Computed values

We ran r2SCAN+rVV10 on BaTiN2 in No. 129 and found that its computed bandgap energy is 0.97 eV.

We ran r2SCAN meta-GGA on Mg6MnS8 in Fm-3m (at 600 K) and found that its frequency below which phonons contribute 50% of κL in 100 nm grains is 100 1/cm and its frequency below which phonons contribute 90% of κL in 100 nm grains is 248 1/cm.

We ran r2SCAN+U+rVV10 shifted to the HSE06 gap on SrFe2I8 in C2/m and found that its long-wavelength refractive index is 2.11, its ε∞ is 4.46, its n(589 nm) is 2.51, its optical anisotropy Δn in the long-wavelength limit is 0.128, its birefringence at 589 nm is 0.417 and its photon energy hν at the 1 per micron onset of direct absorption is 2.19 eV.

We ran HSE06 hybrid DFT on SbP2O7 in No. 4 and found that its computed Eg^dir is 1.33 eV and its computed band gap with SOC is 1.18 eV.

We ran r2SCAN meta-GGA on MgPtNiIn in No. 216 (pressure: 2 GPa) and found that its N(E) within ~0.2 eV of EF is 0.494 states/eV per atom and its mean Fermi velocity ⟨vF⟩ is 6.904 10⁵ m/s.

When MgIn2N2 in No. 166 (temp. 600 K) is calculated with r2SCAN meta-GGA, the κph is 4.4 W/m-K, the lattice thermal conductivity κl in the absence of isotopic disorder is 4.4 W/m-K, the lattice thermal conductivity κL for 100 nm grains is 3.2 W/m-K, the thermal diffusivity due to phonons is 1.6 mm²/s, the CV is 2.71 MJ/(m³ K) and the specific-heat-weighted anharmonic phonon linewidth in percent of frequency is 6.6.

We ran r2SCAN meta-GGA on LaAuGe3 in No. 63 and found that its computed band gap with SOC is 0.00 eV.

We ran r2SCAN+rVV10 with HSE06 band edges on the Te self-interstitial in Hg2BeTe3 in No. 36 and found that its ZPL of the conduction-band-to-defect transition (initial charge state +1) is 1.06 eV, its Franck–Condon relaxation energy on electron trapping by the +1 charge state is 0.33 eV, its average phonon energy for electron capture in charge state +1 is 14 meV, its lower-bound estimate of the Huang–Rhys parameter S for electron trapping in charge state +1 is 23.2, its classical barrier height Eb for radiationless electron capture at defect charge +1 is 0.40 eV and its PL band maximum ħω_max for radiative capture of a CBM electron in charge state +1 is 0.73 eV.

When Ir2S3 in No. 60 is calculated with r2SCAN meta-GGA, the enthalpy of formation is -0.51 eV per atom. Experimentally, it has a formation enthalpy of -56 kcal/mol (298 K).

When KLi2As in No. 59 (temperature: 300, mass of: Li, mass: 23.0) is calculated with Boltzmann equation in r2SCAN, with Li's mass set to 23, the directionally averaged κL at 300 K from the r2SCAN phonon BTE with one element's mass altered is 2.01 W/m-K, the lattice thermal conductivity along the most conductive direction at 300 K (BTE, r2SCAN, atomic mass of one element changed) is 3.19 W/m-K, the smallest principal component of the lattice thermal conductivity tensor at 300 K from the Boltzmann transport equation with r²SCAN and a modified mass for one element is 1.22 W/m-K, the lattice thermal conductivity anisotropy κ_max/κ_min at 300 K with one element's mass changed (BTE, r2SCAN) is 2.62, the orientationally averaged lattice thermal conductivity κl at 300 K with monoisotopic elements and mass substitution on one species (Peierls–Boltzmann equation, r2SCAN) is 2.04 W/m-K and the mean relative phonon linewidth at 300 K (BTE, r2SCAN, one element's mass changed) is 2.70 %.

We ran r2SCAN+DMFT at 600 K with a fixed double counting on Mn3Al4 in No. 71 and found that its spectral weight on magnetic ions normalised to the total at the poorer edge of the DMFT energy gap, assigned 0 if there is no gap or a broad band sets it is 0.00 % and its DMFT average long-lived local moment per Mn atom is 2.06 μB.

We ran r2SCAN with HSE06 band edges on Zr on the Lu site in Fr3Lu(PO4)2 in No. 164 and found that its ε(0/+1) − Ev is 4.88 eV and its donor ionization energy (0/+1) is 1.20 eV.

We ran r2SCAN meta-GGA on Pd6Sn2Ge in No. 189 and found that its interband ε2 averaged over 800–2500 nm is 19.

When ZrCd in No. 129 is calculated with r2SCAN meta-GGA, the principal component of the electric field gradient at the zirconium site is 0.58 ×10²¹ V/m², the Zr quadrupolar asymmetry parameter ηQ is 0.00, the Zr quadrupolar coupling magnitude is 2.47 MHz, the highest zero-field quadrupole resonance frequency of the Zr nuclei is 0.742 MHz, the principal component of the electric field gradient at the cadmium site is -2.80 ×10²¹ V/m² and the Cd quadrupolar asymmetry parameter ηQ is 0.00.

We ran r2SCAN meta-GGA on Zn2GaCr3Se8 in R-3m and found that its VB1–VB2 splitting in the spin channel of the VBM is 0.00 eV.

We ran r2SCAN meta-GGA on AuCu3 in I4/mmm (+4.5% uniaxial strain along [001], other dimensions held) and found that its N(E) within ~0.2 eV of EF is 0.276 states/eV per atom, its mean Fermi velocity ⟨vF⟩ is 10.86 10⁵ m/s and its uniaxial stress (tension positive) is 7.802 GPa.

We ran r2SCAN+rVV10 shifted to the HSE06 gap on FrTlTe2 in No. 140 and found that its computed blueshift of the absorption onset from the bandgap is 0.97 eV, its photon energy hν at the 10 per micron onset of direct absorption is 2.06 eV, its direct optical absorption coefficient α at λ = 589 nm is 14 per μm and its η_max of an ideal 0.5 μm thick solar cell (direct transitions only) is 10.1 %.

We ran DFT (PBEsol) on Na2SnSTe2 in No. 156 and found that its enthalpy of formation is -0.54 eV per atom.

We ran Boltzmann equation in the hybrid HSE06, with Mg's mass set to 112.4 on MgMnTe2 in No. 115 (temperature: 300, mass of: Mg, mass: 112.4) and found that its HSE06-BTE average phonon linewidth normalized by frequency at 300 K with mass substitution on one element is 1.17 %, its relative coherence contribution to the lattice thermal conductivity at 300 K (BTE, HSE06, mass of one element modified) is 0.47 %, its four-phonon scattering fraction for heat-carrying phonons at 300 K (BTE, HSE06, one element's mass changed) is 19.6 % and its phonon mean free path at 50% cumulative lattice thermal conductivity at 300 K (BTE, HSE06, one element's mass changed) is 187.6 nm.

When Ba3Sr2CaO6 in No. 5 is calculated with DD-RSH-CAM, the computed lowest direct band-gap energy E_dir is 5.238 eV.

We ran r2SCAN meta-GGA on CdTe(110) covered by LaH2 and found that its specific interfacial energy is -0.73 J/m².

We ran optB88-vdW on Li2CN2 in I4/mmm (-1% biaxial strain in the (001) plane) and found that its orientationally averaged effective hole mass (harmonic average) is 1.126 mₑ, its E_strain is 0.503 meV/atom and its average in-plane stress (tensile positive) is -0.692 GPa.

When Zr4FeCoAs2 in No. 6 is calculated with r2SCAN meta-GGA, the mean Bader charge on zirconium atoms is 1.44 e, the mean Bader charge on iron atoms is -1.20 e, the mean Bader charge on cobalt atoms is -1.44 e and the mean Bader charge on arsenic atoms is -1.55 e.

We ran r2SCAN meta-GGA on ZrH2S in No. 160 and found that its volume is 11.3 Å³ per atom.

We ran HSE06+D3 on ZrAs2O6F2 in No. 164 and found that its lowest q = 0 optical phonon frequency ν_opt (minus sign if imaginary) is -30.68 1/cm.

When La6Co2N in No. 12 is calculated with r2SCAN+rVV10, the elastic tensor component C46 is 6.3 GPa.

We ran r2SCAN meta-GGA on Sc6Pd2S in P21/c and found that its saturation magnetization is 0.094 T and its spin polarization at the Fermi level is 9 %.

We ran r2SCAN meta-GGA on MoRh6Pt in P4/mmm and found that its number of electrons in occupied 4d states per Mo atom is 5.0, its occupied Mo 4d band center relative to the Fermi level is -3.38 eV, its number of electrons in occupied 4d states per Rh atom is 8.1, its occupied Rh 4d band center relative to the Fermi level is -3.07 eV, its number of electrons in occupied 5d states per Pt atom is 8.9 and its occupied Pt 5d band center relative to the Fermi level is -3.55 eV.

We ran LAK on CeOs4P12 in No. 204 and found that its enthalpy of formation is -0.62 eV per atom.

When 2H-YCuO2 in P63/mmc (+2.4% biaxial strain in the (10-10) plane, other dimensions held) is calculated with DFT (PBEsol) (remark: doubtful), the orientationally averaged effective hole mass (harmonic average) is 4.500 mₑ.

When Cs3Y2PaSe6 in No. 12 is calculated with r2SCAN+rVV10, the net magnetic moment μ is 0.00 μB/atom.

We ran r2SCAN meta-GGA on VW7 in R-3m and found that its L* (CIELAB colour) is 79, its CIE 1976 a* coordinate is 2, its b* value is 3 and its CIELAB chroma C* is 4.